DFT results

Sr2Cu2Sn (space group Immm) by DFT-r2SCAN -> conventional cell volume (Z = 2) 248.6 Å³, volume per atom 24.86 Å³
W3CAs (space group Cmcm) by r²SCAN+SOC -> cell volume V 273.8 Å³, number of atoms in the cell 20